First-principles data

Crystal & Method & Result \\
\hline
MoSSe/ZrSeS heterobilayer & r2SCAN+rVV10 & areal binding energy 15.56 meV/Å^2; interlayer distance d 3.404 Å; interfacial dipole shift -0.077 eV \\
BiTeI/InSe heterobilayer & r2SCAN+rVV10 & areal binding energy 10.64 meV/Å^2; interlayer distance d 3.612 Å \\
PtSSe on ZrSeS & r2SCAN+rVV10 & areal binding energy 14.24 meV/Å^2; interlayer distance d 3.386 Å; interfacial dipole shift -0.07 eV \\